Simulation summary

r2SCAN run on orthorhombic Ba₃Al₃Si₂ in Cmcm finished: reflectance (450 nm) = 41 %, reflectance (550 nm) = 42 %, reflectance (633 nm) = 43 %, reflectance (650 nm) = 43 %
r2SCAN run on tetragonal Zr₂MoSi₂ in P4/mbm finished: interband ε2 (0.5 eV) = 55, interband ε2 (0.75 eV) = 39, interband ε2 (1 eV) = 33, interband ε2 (1.25 eV) = 35, interband ε2 (1.5 eV) = 31, interband ε2 (2 eV) = 22
r2SCAN run on hexagonal Y₂Rh₃Ge in P6₃/mmc finished: volume = 17.6 Å³/atom
PET-OMAD-S (machine-learned potential) run on monoclinic Mg₂Cd₄SeSTe₄ in C2 finished: bulk modulus = 48 GPa
HSE06 run on triclinic Cs₂Sb₂O₅ in P1 finished: theoretical band gap = 4.68 eV
r²SCAN with HSE06 band edges run on InAlN2 in Pmc21, Mg on Al's site (remark: further charges may be stable) finished: transition level above valence band (0/-1) = 0.43 eV, transition level below conduction band (0/-1) = 2.08 eV
r²SCAN with the gap of G₀W₀@r²SCAN, with independent particles run on monoclinic Al₂Ti₂TaNbO₁₂ in Cm, gap: G0W0, wavelength: 193, period: 100, width: 30, height: 150 finished: film's refractive index n at 193 nm = 2.44, film's extinction coefficient k at 193 nm = 1.25
the Bethe-Salpeter equation (on r²SCAN's bands) run on triclinic K₅Ge₂Se₅ in P1̄ finished: binding energy of the lowest singlet exciton by the Bethe-Salpeter equation = 0.467 eV, height of the first bright exciton above the lowest singlet = 0.000 meV, separation of the lowest singlet from the first that isn't dark = 0.000 meV, best-polarised oscillator strength of the first bright exciton = 2.4 per nm³, height of the lowest singlet exciton above the lowest triplet = 344.2 meV
r²SCAN+rVV10 run on (111) tetragonal Co₄Be₃Ge surface in P4/mmm, spin-unpolarized finished: surface energy = 3.07 J/m2
HSE06 run on (011) orthorhombic SrAu₂SnS₄ surface in I222, outermost layer a half-occupied layer of Sr, subsurface S, from the bulk band edges finished: surface ionization energy = 4.72 eV
r2SCAN run on (001) monoclinic Er₂Mo₂C₃ surface in C2/m, outermost layer Mo, subsurface C finished: surface energy = 1.98 J/m2
r2SCAN run on monoclinic Mg₂Zn₂Ga₃ in C2/m finished: reflectance (450 nm) = 81 %, reflectance (550 nm) = 80 %, reflectance (633 nm) = 79 %, reflectance (650 nm) = 79 %